| Compound | Symmetry | Method | Result |
|---|---|---|---|
| rhombohedral Ni3Li2Si | #166 | DFT-r2SCAN | ρ_calc 4.987 g/cm³; average nearest-neighbor distance 2.413 Å; a-axis lattice constant 4.795 Å; cell length c 10.94 Å; mean distance between the lithium site and the 16 closest atoms 2.779 Å |
| tetragonal InMgCu2S4 | #121 | DFT-r2SCAN | ρ_calc 3.97 g/cm³ |